DFT results

Calculations on Ti3NbN4 in P4/mmm with r²SCAN+D3(BJ)-ATM yield a volume of the unit cell of 78.16 Å³ and a number of atoms in the cell of 8.

With DFT (r2SCAN), we obtain for Ag2ZnO2 in P41212 a volume of the unit cell of 282.8 Å³ and a number of formula units Z of 4.

With DFT (r2SCAN), we obtain for ScTaO4 in C2/m a volume of the unit cell (24 atoms) of 327.8 Å³.

With SevenNet-l3i5 (machine-learned potential), we obtain for Hf2NbVN2 in Pm a volume of the unit cell of 82.60 Å³, a number of formula units Z of 1 and a volume per atom of 13.77 Å³.

With r²SCAN+U+rVV10, we obtain for Cs2NiPdCl6 in Fm-3m a volume of the unit cell of 978.8 Å³ and a number of formula units Z of 4.

With PET-OMat-S (machine-learned potential), we obtain for TaV2Rh3Ni6 in C2/m a volume of the unit cell of 299.5 Å³ and a number of atoms in the cell of 24.

With PBEsol, at 300 K with vibrations, on the crystal relaxed again in that, we obtain for NiSO4·H2O in C2/c a volume of the unit cell of 342.0 Å³, a number of atoms in the cell of 36 and a volume per atom of 9.500 Å³.

Calculations on ordered W0.4Mo0.6 in Fmmm with GAM yield a volume of the unit cell of 315.8 Å³ and a number of atoms in the cell of 20.

With hybrid DFT (HSE06), we obtain for RbCl2F in P4/mmm a volume of the unit cell of 111.7 Å³ and a number of atoms in the cell of 4.

Calculations on TaMo2O6 in Pna21 with r²SCAN+U yield a volume of the unit cell (36 atoms) of 423.7 Å³.

Calculations on LaNiGeN in P4/nmm with PET-OMat-S (machine-learned potential) yield a volume of the unit cell of 129.7 Å³ and a number of atoms in the cell of 8.

With DFT (PBEsol), we obtain for Sr4In2C in I41/amd a volume of the unit cell (Z = 4) of 865.0 Å³ and a volume per atom of 30.89 Å³.